Formula & Symmetry & Case & Method & Largest shift of a host atom [Å] \\
\hline
Sr4Zn3Ga & Pmm2 & neutral Ga interstitial, 32-atom cell & DFT (r2SCAN) & 0.525 \\